AuInGa$_2$ [P2$_1$/m, monoclinic] by r2SCAN → distance to the convex hull 109 meV per atom, cohesive energy 2.97 eV atom⁻¹, D(E$_F$) 0.32 per eV per atom, unrenormalised electronic heat capacity coefficient 2.96 mJ/(mol K²), ρ$_{calc}$ 9.42 g/cm^3, formation energy per atom including spin-orbit coupling -0.105 eV atom⁻¹
Nb3CuAl3Si2 [P-62m] by r2SCAN → distance to the convex hull 73 meV per atom, cohesive energy 5.27 eV atom⁻¹, D(E$_F$) 0.51 per eV per atom, unrenormalised electronic heat capacity coefficient 10.80 mJ/(mol K²), ρ$_{calc}$ 5.97 g/cm^3
CoAl$_3$ [Cmcm, orthorhombic] by PET-OMAD-S (machine-learned potential) → lowest ω$_{opt}$(Γ) (< 0 if imaginary) 151.8 cm-1, direction-averaged CLTE at 300 K 11.64 10⁻⁶/K, Grüneisen coefficient at a temperature of 300 K 1.632, isobaric heat capacity at 300 K 89.76 J/(mol K), S(298.15 K) 99.16 J/(mol K)
AlAs [P4$_2$/mnm, tetragonal] by r2SCAN → lowest ω$_{opt}$(Γ) (< 0 if imaginary) 22.74 cm-1, direction-averaged CLTE at 300 K 4.053 10⁻⁶/K, Grüneisen coefficient at a temperature of 300 K 0.550, isobaric heat capacity at 300 K 44.14 J/(mol K), S(298.15 K) 54.48 J/(mol K) [experiment: AlAs (F-43m): Grüneisen parameter = 0.66 (high-temperature value, thermal expansion); AlAs (cubic, F-43m): standard entropy = 60.2 J/(mol K) (298 K); AlAs (sphalerite, F-43m): linear thermal expansion coefficient = 5.2 10⁻⁶/K (300 to 1100 K, mean, from lattice parameter data); AlAs (zincblende, F-43m): heat capacity = 45.8 J/(mol K) (single crystal)]
La6Al2CO [Fm-3m] by PBEsol → direction-averaged CLTE at 300 K 7.481 10⁻⁶/K, Grüneisen coefficient at a temperature of 300 K 0.983, isobaric heat capacity at 300 K 240.4 J/(mol K), S(298.15 K) 391.2 J/(mol K)
Fe2Pt2Cu [C2/m] by r2SCAN → distance to the convex hull 54 meV per atom, cohesive energy 5.14 eV atom⁻¹, D(E$_F$) 0.47 per eV per atom, unrenormalised electronic heat capacity coefficient 5.55 mJ/(mol K²), ρ$_{calc}$ 13.82 g/cm^3, formation energy per atom including spin-orbit coupling -0.211 eV atom⁻¹
SnSeS [P21/c] by a learned potential, harmonic, at constant volume, without any electrons' part, on a structure that the potential relaxed and DFT didn't → harmonic heat capacity at 298 K by a learned potential 69.3 J/(mol K)
Y$_2$MoO$_6$ [C2/c, monoclinic] by r2SCAN → S$_{vib}$ at 50 K 9.9 J/(mol K), S$_{vib}$ at 100 K 41.4 J/(mol K), S$_{vib}$ at 200 K 114.3 J/(mol K), S$_{vib}$ at 298 K 175.5 J/(mol K), S$_{vib}$ at 600 K 309.6 J/(mol K), S$_{vib}$ at 1000 K 418.5 J/(mol K)
Sc$_4$RhAg$_3$ [P4/mmm, tetragonal] by r2SCAN → distance to the convex hull 13 meV per atom, cohesive energy 4.23 eV atom⁻¹, D(E$_F$) 0.72 per eV per atom, unrenormalised electronic heat capacity coefficient 13.60 mJ/(mol K²), ρ$_{calc}$ 6.61 g/cm^3
TaRu$_3$P$_2$ [Pmc2$_1$, orthorhombic] by r2SCAN → distance to the convex hull 13 meV per atom, cohesive energy 6.26 eV atom⁻¹, D(E$_F$) 0.54 per eV per atom, unrenormalised electronic heat capacity coefficient 7.62 mJ/(mol K²), ρ$_{calc}$ 11.12 g/cm^3, formation energy per atom including spin-orbit coupling -0.649 eV atom⁻¹
RhGeO$_4$ [Cmmm, orthorhombic], +2% strain applied along the [010] axis by PBEsol+DMFT → electronic specific-heat coefficient γ 14.502 mJ/(mol K²)
CeNiSn$_2$ [Cmcm, orthorhombic] by r2SCAN → distance to the convex hull 0.0 meV per atom, cohesive energy 4.42 eV atom⁻¹, D(E$_F$) 0.55 per eV per atom, unrenormalised electronic heat capacity coefficient 5.20 mJ/(mol K²), ρ$_{calc}$ 7.84 g/cm^3
CaCo$_5$ [P6/mmm, hexagonal], sheared by +2.4% between the [11$\bar{2}$0] and [1$\bar{1}$00] axes by PBEsol+DMFT → electronic specific-heat coefficient γ 117.72 mJ/(mol K²)
CuPdN2 [I-42d] by PBEsol+DMFT → electronic specific-heat coefficient γ 5.352 mJ/(mol K²)
Ti2TaZn3 [P4/mmm] by r2SCAN → distance to the convex hull 46 meV per atom, cohesive energy 3.81 eV atom⁻¹, D(E$_F$) 0.46 per eV per atom, unrenormalised electronic heat capacity coefficient 6.48 mJ/(mol K²), ρ$_{calc}$ 8.45 g/cm^3, formation energy per atom including spin-orbit coupling -0.188 eV atom⁻¹
AgNb$_2$S$_4$ [P3m1, trigonal] by r2SCAN+rVV10 → distance to the convex hull 12 meV per atom, cohesive energy 5.21 eV atom⁻¹, D(E$_F$) 0.39 per eV per atom, unrenormalised electronic heat capacity coefficient 6.44 mJ/(mol K²), ρ$_{calc}$ 5.32 g/cm^3
Nb2Ir3Co3 [P-6m2] by PBEsol+DMFT → electronic specific-heat coefficient γ 20.440 mJ/(mol K²)
HgB$_2$S$_2$ [P$\bar{3}$m1, trigonal], element: Hg by a learned potential, harmonic, on a structure that the potential relaxed and DFT didn't → MLIP ratio of the top to the bottom of the first phonon gap (1 if gapless) 1.3, vibrational zero-point energy calculated with a machine learning force field 77.4 meV per atom, vibrational entropy at 298 K by a learned potential 114.0 J/(mol K), mercury phonon band centre from a machine-learned interatomic potential 48 cm-1
Mg$_4$IrIn$_3$ [P4/mmm, tetragonal] by r2SCAN → distance to the convex hull 46 meV per atom, cohesive energy 2.86 eV atom⁻¹, D(E$_F$) 0.35 per eV per atom, unrenormalised electronic heat capacity coefficient 6.64 mJ/(mol K²), ρ$_{calc}$ 6.40 g/cm^3, formation energy per atom including spin-orbit coupling -0.206 eV atom⁻¹
Pt$_3$Cu$_2$In [Cmmm, orthorhombic] by r2SCAN → distance to the convex hull 17 meV per atom, cohesive energy 4.88 eV atom⁻¹, D(E$_F$) 0.32 per eV per atom, unrenormalised electronic heat capacity coefficient 4.44 mJ/(mol K²), ρ$_{calc}$ 15.55 g/cm^3, formation energy per atom including spin-orbit coupling -0.313 eV atom⁻¹
BaCaMo$_2$O$_8$ [I$\bar{4}$, tetragonal] by PBEsol → direction-averaged optical dielectric constant 3.866, direction-averaged CLTE at 300 K 15.25 10⁻⁶/K, Grüneisen coefficient at a temperature of 300 K 1.453, isobaric heat capacity at 300 K 235.8 J/(mol K), S(298.15 K) 282.7 J/(mol K), polarization-averaged long-wavelength refractive index 1.966
Ti$_3$CuC [Cmcm, orthorhombic] by r2SCAN → distance to the convex hull 16 meV per atom, cohesive energy 5.61 eV atom⁻¹, D(E$_F$) 0.57 per eV per atom, unrenormalised electronic heat capacity coefficient 6.70 mJ/(mol K²), ρ$_{calc}$ 5.38 g/cm^3
Ta$_2$Ni$_3$Zn [P6$_3$/mmc, hexagonal] by r2SCAN → distance to the convex hull 68 meV per atom, cohesive energy 5.44 eV atom⁻¹, D(E$_F$) 0.77 per eV per atom, unrenormalised electronic heat capacity coefficient 10.92 mJ/(mol K²), ρ$_{calc}$ 12.77 g/cm^3, formation energy per atom including spin-orbit coupling -0.216 eV atom⁻¹
Li$_3$BS$_3$ [Pnma, orthorhombic] by r2SCAN → S$_{vib}$ at 50 K 12.6 J/(mol K), S$_{vib}$ at 100 K 42.0 J/(mol K), S$_{vib}$ at 200 K 105.0 J/(mol K), S$_{vib}$ at 298 K 156.8 J/(mol K), S$_{vib}$ at 600 K 264.6 J/(mol K), S$_{vib}$ at 1000 K 350.0 J/(mol K)